Ti3C2N (space group Immm, No. 71) | DFT-PBEsol | volume of the unit cell (12 atoms): 116.1 Å³ | volume per atom: 9.679 Å³
Zn4SeS3 (space group Cm) | SevenNet-0 (machine-learned potential) | volume of the unit cell: 337.2 Å³ | number of formula units Z: 2
hexagonal close-packed Pd | DFT-PBEsol | volume of the unit cell: 29.24 Å³ | number of atoms in the cell: 2
In2AlNP2 (space group I-4m2, No. 119) | r2SCAN+SOC | volume of the unit cell: 243.4 Å³ | number of atoms in the cell: 12